Computed values

Ca₅Ga₂Al₃Sn (space group P-6m2) by r²SCAN -> theoretical electronic band gap Eg with SOC included 0.00 eV
Zr₆Ir₇Ga₁₆ (space group Fm-3m) by r²SCAN -> theoretical electronic band gap Eg with SOC included 0.00 eV
AgAuSn2Te4 (space group P2/m) by r2SCAN+rVV10 -> theoretical electronic band gap Eg with SOC included 0.00 eV
Na₅CmO₅ (space group C2/m) by r²SCAN -> theoretical electronic band gap Eg with SOC included 0.00 eV
Ni6SbSe2 (space group I4mm) by r²SCAN -> theoretical electronic band gap Eg with SOC included 0.00 eV
CaSn2P2 (space group R-3m) by r2SCAN+rVV10 -> theoretical electronic band gap Eg with SOC included 0.00 eV
Pd₃Pt (space group P-6m2) by r²SCAN -> theoretical electronic band gap Eg with SOC included 0.00 eV
Ti₀.₇₅Hf₀.₂₅O₂ (space group Pbca), random solid solution by HSE -> theoretical electronic band gap Eg with SOC included 4.13 eV, theoretical band gap bowing parameter 1.51 eV
NdTe3 (space group Cmcm) by r2SCAN+rVV10 (remark: 4f levels left out) -> theoretical electronic band gap Eg with SOC included 0.00 eV
In₀.₆₂₅Ga₀.₃₇₅Se (space group P-6m2), random solid solution by HSE -> theoretical electronic band gap Eg with SOC included 1.33 eV, theoretical band gap bowing parameter 0.23 eV
BaLaIr₄Ge₄ (space group P4/mmm) by r²SCAN -> theoretical electronic band gap Eg with SOC included 0.00 eV
Bi₂FeO₆ (space group P4₂/mnm) by r²SCAN -> theoretical electronic band gap Eg with SOC included 0.00 eV